Compound  Symmetry  Case  Theory  Result
ordered Cs0.5Li0.5F  C2/c  n-type carriers  r2SCAN + spin-orbit coupling  max. power factor/τ (T = 300 K) 2.9 ×10¹⁰ W/(m K² s); max. power factor/τ (T = 600 K) 8.0 ×10¹⁰ W/(m K² s); max. power factor/τ (T = 900 K) 14 ×10¹⁰ W/(m K² s)
InAl3As2P2  Pm  -  DFT (PBEsol)  V/N 22.8 Å³ per atom
C16H22CuN4O10  P-1  -  r2SCAN+rVV10  Cu magnetic moment 0.70 Bohr magnetons
HfTi2S6  P-31m  -  r2SCAN+D3(BJ)  V/N 20.1 Å³ per atom
Dy3WO6(BO3)  P6_3  -  hybrid DFT (HSE06)  electronic part of the relative permittivity (εel) 3.92; refractive index 1.98; birefringence magnitude 0.024; optical reflectivity at photon energies below Eg 0.108; electronic polarizability 19.4 Å³ per formula unit
ZrTiN  Pmmn  -  DFT (r2SCAN)  plasma frequency ωp 3.9 eV; root mean square electron velocity on the Fermi surface 0.38 ×10⁶ m/s; logarithmic average phonon frequency ω_log 23 meV; ħω̄_2 32 meV; EPC constant λ × second moment of the phonon energy ⟨ω²⟩ 600 meV²; λ-weighted median phonon energy 20 meV
Ba2Pd6SiSb  R-3m  -  DFT (r2SCAN)  average Bader volume per Ba atom 27.1 Å³; average Bader volume per Pd atom 23.0 Å³; average Bader volume per Si atom 13.3 Å³; average Bader volume per Sb atom 22.9 Å³
LaPTe  Pnma  -  r2SCAN + spin-orbit coupling  valence-band spin-splitting energy 0.00 meV; α (VB spin splitting) 0.00 eV Å; conduction-band spin splitting 0.00 meV; conduction band spin splitting parameter αc 0.00 eV Å